DFT results

Calculations on CoCuNa2F7 in C2/c with r²SCAN+U yield a maximum altermagnetic splitting ΔE_max of 0.35 eV, a mean altermagnetic spin-splitting energy ⟨ΔE⟩ of 0.136 eV and an E(lowest non-altermagnetic order) − E(lowest altermagnetic order) of 14.7 meV per magnetic atom.